r2SCAN predicts that MgCu<sub>2</sub>Zn<sub>6</sub> (#71) has a conventional cell volume (Z = 2) of 257.9 Å³ and a volume per atom of 14.33 Å³.

r2SCAN predicts that Zr<sub>3</sub>GaN (#63) has a conventional cell volume of 343.3 Å³, a number of formula units Z of 4 and a volume per atom of 17.17 Å³.

r2SCAN gives HfTiMo<sub>2</sub>Si<sub>4</sub> (#25) a conventional cell volume of 122.9 Å³ and a number of formula units Z of 1.

r2SCAN predicts that YRh<sub>4</sub>Al<sub>3</sub> (#166) has a conventional cell volume (hexagonal axes) of 359.3 Å³, a number of atoms in the cell of 24 and a volume per atom of 14.97 Å³.

r2SCAN+U predicts that Mo<sub>3</sub>O<sub>5</sub> (#15) has a conventional cell volume (Z = 4) of 391.0 Å³.

r2SCAN predicts that Sr<sub>6</sub>FeCoC<sub>8</sub> (#2) (remark: doubtful) has a conventional cell volume (16 atoms) of 291.6 Å³.

r2SCAN gives Cu<sub>3</sub>SbTe<sub>3</sub>S (#8) a conventional cell volume of 408.9 Å³ and a number of atoms in the cell of 16.

r2SCAN+rVV10 gives Cs<sub>3</sub>SrMg<sub>2</sub>Cl<sub>9</sub> (#164) a conventional cell volume of 426.1 Å³ and a number of atoms in the cell of 15.

PBEsol predicts that Li<sub>13</sub>Sn<sub>5</sub> (#164) has a conventional cell volume (18 atoms) of 315.3 Å³.

r2SCAN predicts that Zr<sub>6</sub>C<sub>2</sub>N<sub>3</sub>O (#12) has a conventional cell volume (24 atoms) of 298.4 Å³.

rev-vdW-DF2 predicts that PbGeO<sub>2</sub> (#129) has a conventional cell volume (8 atoms) of 141.0 Å³ and a volume per atom of 17.62 Å³.

r2SCAN+D3(BJ) gives HfSnS<sub>4</sub> (#12) a conventional cell volume (Z = 2) of 273.7 Å³.

r2SCAN predicts that Ti<sub>4</sub>V<sub>3</sub>SbO<sub>18</sub> (#1) has a conventional cell volume of 274.3 Å³, a number of atoms in the cell of 26 and a volume per atom of 10.55 Å³.

optB88-vdW predicts that zircon-type TmPO<sub>4</sub> has a conventional cell volume (Z = 4) of 280.1 Å³.

r2SCAN predicts that Sc<sub>2</sub>NiCu (#38) has a conventional cell volume of 135.4 Å³, a number of formula units Z of 2 and a volume per atom of 16.92 Å³.

r2SCAN+rVV10 predicts that LaInSn2Br8 (P2/m) has a conventional cell volume (Z = 1) of 436.9 Å³ and a volume per atom of 36.41 Å³.